Calculated properties

thallium indium disulfide-III, T = 300 K by r2SCAN → lattice thermal conductivity (a) 1.5 W/(m K), lattice thermal conductivity (b) 1.5 W/(m K), lattice thermal conductivity (c) 0.91 W/(m K)
NiCuZn2(103) in #123, non-spin-polarized by r2SCAN (remark: perhaps lowered by a distortion) → surface energy 1.45 J/m2
CoSn2O6 in #60 by r2SCAN+U+rVV10 → theoretical least direct gap 1.29 eV
IrAl4Ge in I41/amd by r2SCAN → plasma energy 5.0 eV, root mean square Fermi speed 0.80 ×10⁶ m/s, states of both spins at Fermi level 0.26 per eV per atom, electron phonon coupling lambda 0.38, transport electron phonon coupling 0.38, phonon energy below which half of the transport coupling lies 21 meV
C12H25NO5 in #1 by r2SCAN+rVV10 shifted to the HSE06 gap → refractive index at long wavelengths 1.56, electronic permittivity 2.45, refractive index at 589 nm 1.58, birefringence at long wavelengths 0.071, birefringence at 589 nm 0.074, Abbe number 68
NbTi3Si4 in #25 by HSEsol → theoretical band gap 0.00 eV
NiTi2O2(PO4)2 in P21/c by HSE06 → electronic permittivity 3.66, refractive index 1.91, birefringence 0.158, reflectance below the gap 0.098, electronic polarisability 19.3 Å³ per formula unit
LiSbSeS in Cc by r2SCAN → mean Bader charge (Li) 0.91 e, mean Bader charge (Sb) 1.06 e, mean Bader charge (Se) -0.84 e, mean Bader charge (S) -1.14 e
Cs5P5Se12 in #81 by r2SCAN+rVV10 → distance to the next valence band 0.13 eV
RaZn2P2 in #139 by r2SCAN → field gradient Vzz (Ra) -8.23 ×10²¹ V/m², field gradient's asymmetry (Ra) 0.00, field gradient Vzz (Zn) -0.21 ×10²¹ V/m², field gradient's asymmetry (Zn) 0.00, quadrupole coupling size (Zn) 0.609 MHz, highest NQR line (Zn) 0.183 MHz
LaCu7O12 in #204 by r2SCAN → Neel temperature 470 K, mean field temperature 654 K, Curie Weiss temperature -681 K, magnon bandwidth 344 meV, fastest magnon speed 110 km/s
Li2BaSiS4 in #121 by r2SCAN → lowest optical phonon at the zone centre (negative if imaginary) 95.44 cm⁻¹, mean electronic relative permittivity 4.271, long-wavelength refractive index (mean over directions) 2.067, birefringence (extraordinary less ordinary index) 0.017
MgHf8 in #139 by r2SCAN → volume 22.3 Å³/atom
Co2NiCu3Sn6 in #148, under an applied pressure of 4 GPa by r2SCAN → lattice constant a 6.870 Å, lattice constant c 15.01 Å, density 8.767 g/cm³, mean distance to the nearest neighbour 2.525 Å, shortest distance from Sn to its first shell of neighbours 2.553 Å, longest distance from Sn to its first shell of neighbours 2.671 Å
zinc-blende boron nitride, substitutional C impurity at the N site complexed with a substitutional C impurity at the N site by HSE06 → binding energy (positive if they attract) (Fermi level at the valence band's top) 0.77 eV, binding energy (positive if they attract) (Fermi level at mid-gap) -0.83 eV, binding energy (positive if they attract) (Fermi level at the conduction band's bottom) -0.83 eV, binding energy (positive if they attract) (between neutral defects) 1.30 eV
HoPdAl in Pnma by r2SCAN → quadrupole coupling size (Al) 4.27 MHz, highest NQR line (Al) 1.19 MHz
Sr6PtAu5 in #65 by r2SCAN → interband ε2 (0.5 eV) 6.5, interband ε2 (0.75 eV) 4.3, interband ε2 (1 eV) 3.6, interband ε2 (1.25 eV) 3.5, interband ε2 (1.5 eV) 3.7, interband ε2 (2 eV) 5.1
CaIn2GeN4 in #121 by HSE06 → theoretical band gap 1.80 eV
lanthanum tantalate in #36, substitutional N impurity at the O site, at (0, 0.47, 0.39), Wyckoff 4a by r2SCAN with HSE06 band edges (remark: The perfect crystal gains by a distortion that a defect or a carrier set off in another calculation, so it is probably unstable at 0 K, and these numbers are for the undistorted form) → transition level above valence band (+3/+2) 1.23 eV, transition level below conduction band (+3/+2) 3.68 eV
Ca2TiO4 in Pnma, (010) surface, ending in half a plane of Ca over O, from the bulk band edges by HSE06 → surface electron affinity 0.67 eV
C36H26Cl2N2O8 in #2 by r2SCAN+rVV10 → mean Bader charge (C) 0.24 e, mean Bader charge (H) 0.18 e, mean Bader charge (O) -1.25 e, mean Bader charge (N) -1.38 e, mean Bader charge (Cl) -0.26 e
Ba3Zn2(BO3)3F in #62 by r2SCAN → mean Bader charge (Ba) 1.66 e, mean Bader charge (Zn) 1.33 e, mean Bader charge (B) 2.40 e, mean Bader charge (O) -1.55 e, mean Bader charge (F) -0.86 e
Cs5Nb2S4Cl9 in Immm, S vacancy by r2SCAN+rVV10 with HSE06 band edges → emission width at 300 K (hole capture at charge -1) 0.38 eV
Cs2HfF6 in P-3m1, F vacancy, in the growth that favours it most by r2SCAN with HSE06 band edges → formation energy with Fermi level in mid gap -1.11 eV
FeSnWO6 in #15 by r2SCAN+U → shear modulus 94.2 GPa, Young's modulus 243 GPa, Poisson ratio 0.29, density 7.44 g/cm³, hydrostatic bulk modulus 193 GPa, universal anisotropy index 0.32
CsYIn2BrCl5 in P1 by HSE06 → mean electron effective mass 0.98 m_e
C12H20MnN6O8S2 in #12 by r2SCAN + SOC → spin magnetisation 0.11 T
Sb4AlN3As2 in Cm by r2SCAN+SOC (remark: doubtful: it includes the strain energy of another functional's geometry) → formation energy 0.13 eV/atom
Al(100)/MoC(10-10), fit 2 by r2SCAN+rVV10 → work of separation 4.40 J/m², shortest distance across 2.08 Å, contact potential -0.979 eV
a-Si0.39La0.36Sc0.25O1.03N0.44 by HSE06 (remark: a learned potential made the glass) → theoretical gap with tail states 4.029 eV
CuMg5Ni2O8 in #123 by r2SCAN+U → formation energy -2.30 eV/atom
CuPdF6 in P-1 by r2SCAN → volume 11.9 Å³/atom